Formula & Symmetry & Functional & Result \\
\hline
BiPdPt$_{3}$Sb$_{7}$ & R3, rhombohedral & GGA-PBE & unit cell volume (hexagonal axes, Z = 3) 858.5 Å³; volume per atom 23.85 Å³ \\
HfSn$_{2}$Se$_{5}$S & Cm, monoclinic & rev-vdW-DF2 & unit cell volume 460.5 Å³; number of atoms in the cell 18 \\
Pt$_{3}$Ni$_{4}$CoW$_{4}$ & Pmm2, orthorhombic & r²SCAN & conventional cell volume (Z = 1) 161.0 Å³ \\
NiCoRu$_{2}$Ge$_{4}$ & Cm, monoclinic & r²SCAN & unit cell volume (16 atoms) 225.8 Å³ \\
NiAs-type MgSe & - & HSE06 & unit cell volume (4 atoms) 81.51 Å³ \\
Hg$_{3}$RhHf$_{2}$ & P4mm, tetragonal & optB86b-vdW & volume of the unit cell (6 atoms) 119.1 Å³ \\
TaBiRb$_{2}$O$_{6}$ & Fm$\bar{3}$m, cubic & r²SCAN & volume of the conventional unit cell 558.0 Å³; number of atoms in the cell 40; volume per atom 13.95 Å³ \\
YIn7Al24P32 & P-43m & r²SCANh & cell volume V 1393 Å³; number of atoms in the cell 64 \\
CuFeLuGe$_{2}$ & I$\bar{4}$m2, tetragonal & r²SCAN & unit cell volume (Z = 2) 162.4 Å³ \\
AgNbZr$_{2}$ & P4/mmm, tetragonal & r²SCAN-L & unit cell volume 81.83 Å³; number of formula units Z 1 \\
InAuPd$_{2}$ & P4/mmm, tetragonal & GGA-PBEsol & cell volume (4 atoms) 64.98 Å³ \\
TcReLaKO$_{6}$ & P$\bar{6}$m2, hexagonal & HSE06 & cell volume V 255.2 Å³; number of atoms in the cell 20 \\